Calculated properties

crystal & symmetry & theory & result \\
\hline
Al$_{3}$InP$_{2}$Sb$_{2}$ & C2 & revPBE0 & cell volume 415.7 Å³; number of formula units Z 2 \\
P$_{3}$W$_{2}$ & P$\bar{6}$m2 & vdW-DF & unit cell volume (Z = 1) 82.79 Å³; volume per atom 16.56 Å³ \\